{"formula": "1T-SnSe2", "case": "temperature: 300, bands: hse06, carriers: electrons, doping: 19", "xc": "AMSET without the carriers' screening of phonons (r2SCAN's bands fitted to HSE06's, with spin-orbit coupling)", "mobility of electrons at 300 K by AMSET [cm²/(V s)]": 131, "mobility of electrons at 300 K by AMSET along the second-best axis [cm²/(V s)]": 132, "share of polar phonons in the pure crystal's scattering of electrons at 300 K [%]": 94, "rate at which polar phonons scatter electrons in the pure crystal at 300 K [per ps]": 44.1, "mobility with 10¹⁹ electrons per cm³ at 300 K by AMSET [cm²/(V s)]": 95, "conductivity with 10¹⁹ electrons per cm³ at 300 K by AMSET [S/cm]": 152, "experimental value": "electron mobility = 27 cm²/(V s) (trigonal)"}